Compound; Symmetry; Case; Theory; Oxygen binding energy (weakest-bound atom) [eV]; Decrease in cell volume on removing the least strongly bound O atom [Å³]; Change in total magnetization of the cell upon extraction of one oxygen atom [Bohr magnetons]
Ca₂Cu₆Pt₇AuO₂₄; P1̄; element: O; r2SCAN+U; 1.40; 3.4; 0.00